DFT (r2SCAN) run on monoclinic Sn2SiGe3N8 (No. 6) finished: static dielectric constant = 11.2
r²SCAN+rVV10 run on triclinic Rb6La2I7Br5 (No. 1) finished: net magnetic moment = 0.00 μB per atom
DFT (r2SCAN) run on orthorhombic CsNbB2O6 (No. 31) finished: density = 3.86 g/cm³, energy above competing phases = -12 meV/atom, cohesive energy = 6.37 eV/atom
TASK run on cubic Ag2LiScCl6 (No. 225), at 4.5 GPa finished: hole mass (harmonic mean over directions) = 1.244 m_e